At the r2SCAN+rVV10 level, Sr2HgO2I2 (C2/m) shows an effective hole mass 12° away from the [101] direction of 1.7 m₀ and a hole mass mh (⊥ to that direction) of 0.85 m₀.
According to r2SCAN+rVV10, CsLiLa2S4 (Cmcm, #63) has an effective mass of holes in the c direction of 0.99 m₀, a m*h,a of 2.9 m₀ and a hole effective mass along [010] of 5.0 m₀.
According to DFT-r2SCAN, AgAl3As2Se2 (P-4m2) has a hole effective mass in the ab plane of 0.92 m₀ and an effective mass of holes in the c direction of 1.8 m₀.
At the r2SCAN+rVV10 level, PbHCl3 (P-1, #2) shows a hole effective mass mh* at 2° from the (100) normal of 1.1 m₀, an effective hole mass along a direction 8 degrees from the crystallographic b axis of 2.3 m₀ and a hole mass 8° off the ab-plane normal of 22 m₀.
At the r2SCAN+rVV10 level, BaPb4Cl10 (R-3m) shows a hole effective mass in the ab plane of 1.6 m₀.
At the r2SCAN+rVV10 level, PbGeTe2 (R-3m, #166) shows a hole effective mass in the ab plane of 0.099 m₀ and an effective mass of holes in the c direction of 0.19 m₀.
According to r2SCAN+U, Na2MgMnCl6 (R3, #146) has a hole effective mass in the ab plane of 31 m₀.
According to DFT-r2SCAN, Li3Pb2NpS6 (C2/m, #12) has a hole effective mass along [010] of 0.93 m₀, a hole effective mass mh* at 11° from the (100) normal of 1.9 m₀ and an effective mass of holes at 11° to the c-axis of 4.4 m₀.
At the r2SCAN+rVV10 level, monoclinic potassium hexachlorotellurate(IV) shows a hole mass 6° off the ab-plane normal of 1.6 m₀, a hole effective mass along [010] of 5.0 m₀ and a hole effective mass at 6° from the a axis of 5.7 m₀.
According to DFT-r2SCAN, caesium tetrafluoroberyllate (Pnma, #62) has a m*h,a of 7.7 m₀ and a hole effective mass along [010] of 12 m₀.
According to r2SCAN+U+rVV10, VOCl (Pmmn) has a hole effective mass along [010] of 4.8 m₀, a m*h,a of 6.4 m₀ and an effective mass of holes in the c direction of 18 m₀.
According to DFT-r2SCAN, ErAsO4 (I41/amd, #141) has a hole effective mass in the ab plane of 2.5 m₀ and an effective mass of holes in the c direction of 6.1 m₀.